Calculated properties

## As2BaPt [Cmcm, #63]
G0W0@HSE06 with spin-orbit coupling results
inversion energy by G0W0 (negative if inverted): 0.50 eV
margin of the class by G0W0: 0.50 eV

## K4O6Pu [R-3c, #167]
DFT-r2SCAN results
formation energy: -2.00 eV/atom